Computed values

When rhombohedral LaAlO3 in R-3c, no. 167 (under biaxial strain of +1% in the (0001) plane, other dimensions fixed) is calculated with GGA-PBEsol, the mean distance to the nearest neighbour is 2.031 Å, the shortest distance from Al to its first shell of neighbours is 1.917 Å and the longest distance from Al to its first shell of neighbours is 1.917 Å.

We ran GGA-PBEsol on Mo2 Ru1 W1 in Fm-3m, no. 225 (in the unit cell of NbWMo2) and found that its mean distance to the nearest neighbour is 2.742 Å and its mean distance from the Ru site to its 8 nearest neighbours is 2.742 Å.

When Ni1 P4 Si3 in I-42m, no. 121 (under biaxial strain of -4.5% in the (001) plane, other dimensions fixed) is calculated with GGA-PBEsol, the mean distance to the nearest neighbour is 2.129 Å, the shortest distance from Si to its first shell of neighbours is 2.188 Å and the longest distance from Si to its first shell of neighbours is 2.207 Å.

When La1 Rh1 Si3 in I4mm, no. 107 (in the unit cell of LaRhGe3) is calculated with GGA-PBEsol, the mean distance to the nearest neighbour is 2.585 Å and the mean distance from the Si site to its first shell of neighbours is 2.546 Å.